Calculated properties

Within hybrid DFT (HSE06), C on Si's site next to Sn on Si's site in α-quartz SiO2 (space group P3221) (remark: the host may rearrange around C_Si–Sn_Si(-1)) is found to have a net spin moment (charge -1) of 1 μB.

Mn on Ga's site next to interstitial N in wurtzite GaN (space group P63mc) was studied in hybrid DFT (HSE06), where its net spin moment (charge +2) equals 1 μB, its net spin moment (charge +1) equals 2 μB, its net spin moment (charge 0) equals 3 μB and its net spin moment (charge -1) equals 4 μB.

Within hybrid DFT (HSE06), Si on B's site next to a vacancy of B in BN (space group F-43m) (remark: another spin is within 0.1 eV) is found to have a net spin moment (charge +1) of 3 μB.

A strontium–fluorine defect pair (Sr_Hf–F_i) in monoclinic HfO2 (space group P2_1/c) was studied in hybrid DFT (HSE06) (remark: Sr_Hf–F_i(0) can rearrange into a lower defect; the host may rearrange around Sr_Hf–F_i(0); Sr_Hf–F_i can rearrange into a lower defect), where its net spin moment (charge 0) equals 1 μB.

N on O's site in hexagonal La2O3 (space group P-3m1) was studied in hybrid DFT (HSE06) (remark: N_O(+4) may not be converged), where its net spin moment (charge +4) equals 1 μB.

Within hybrid DFT (HSE06), F on O's site next to interstitial H in monoclinic ZrO2 (space group P21/c) is found to have a net spin moment (charge +2) of 0 μB and a net spin moment (charge 0) of 0 μB.

Within hybrid DFT (HSE06), a selenium–zinc divacancy (V_Se–V_Zn) in zinc blende ZnSe (space group F-43m) (remark: the host may rearrange around v_Se–v_Zn(+2)) is found to have a net spin moment (charge +2) of 0 μB.

Interstitial H in InGaZnO4 (space group P2/m) (an ordered alloy) was studied in hybrid DFT (HSE06), where its net spin moment (charge +1) equals 0 μB.

Ag on Zn's site next to a vacancy of O in wurtzite ZnO (space group P63mc) was studied in hybrid DFT (HSE06), where its net spin moment (charge +2) equals 1 μB, its net spin moment (charge +1) equals 0 μB and its net spin moment (charge -1) equals 0 μB.

Interstitial H next to interstitial H in alpha-Al2O3 (space group R-3c) was studied in hybrid DFT (HSE06) (remark: a lower state of H_i–H_i(+3) may be missing), where its net spin moment (charge +3) equals 1 μB.

Within hybrid DFT (HSE06), an aluminum–gallium defect pair (Al_Zr–Ga_Hf) in ordered Hf0.5Zr0.5O2 (space group Pc) (ordered alloy) (remark: the host may rearrange around Al_Zr–Ga_Hf(+1)) is found to have a net spin moment (charge +1) of 1 μB.

A nitrogen–phosphorus defect pair (N_Ge–P_Ge) in alpha-Ge was studied in hybrid DFT (HSE06), where its net spin moment (charge 0) equals 0 μB.